First-principles data

Task: estimate the r²SCAN+rVV10 result for hexagonal NaCs$_2$Sb [No. 194].
Answer: calculated direct gap E$_g$,dir with spin-orbit coupling included 0.69 eV

Task: estimate the r²SCAN+rVV10 result for tetragonal RaRb$_2$Br$_4$ [No. 122].
Answer: calculated direct gap E$_g$,dir with spin-orbit coupling included 4.71 eV

Task: estimate the r²SCAN+rVV10 result for orthorhombic BiNa$_5$Se$_4$ [No. 71].
Answer: calculated direct gap E$_g$,dir with spin-orbit coupling included 1.44 eV

Q: What does r²SCAN+rVV10 give for hexagonal ordered HfI$_{1.5}$Br$_{1.5}$ [No. 189]?
A: The calculated direct gap E$_g$,dir with spin-orbit coupling included is 0.29 eV.